Ge(CN2)2 (P-4n2); DFT-r2SCAN; volume of the unit cell (14 atoms): 230.7 Å³
CdPSb (C2); r²SCAN+rVV10; cell volume V (Z = 4): 315.8 Å³
Hf15Ti16FeAl16 (P-3m1); DFT-r2SCAN; volume of the unit cell: 861.1 Å³; number of formula units Z: 1; volume per atom: 17.94 Å³
CoCu2Sn (P4mm); DFT-PBE; cell volume V (4 atoms): 58.33 Å³
thortveitite-type zinc pyrophosphate; DFT-r2SCAN; volume of the conventional unit cell (Z = 2): 236.2 Å³
NbOSe (Cmmm); WC; unit cell volume: 197.5 Å³; number of atoms in the cell: 12
AgBiSb2Te4 (Fmmm); DFT-r2SCAN; unit cell volume (32 atoms): 976.2 Å³; volume per atom: 30.51 Å³
Mo3MnC (P4/nmm); DFT-r2SCAN; unit cell volume: 133.4 Å³; number of formula units Z: 2
RhSn4 (Ccce); DFT-r2SCAN; conventional cell volume: 466.0 Å³; number of formula units Z: 4
BiS4Sb3Te2 (Pm); r²SCAN+D3(BJ); unit cell volume (10 atoms): 279.0 Å³
Zn2AlIn3Si2N8 (C2); DFT-r2SCAN; volume of the conventional unit cell (32 atoms): 387.8 Å³
AuCuO2 (R-3m); optPBE-vdW; volume of the conventional unit cell (hexagonal axes): 178.6 Å³; number of formula units Z: 3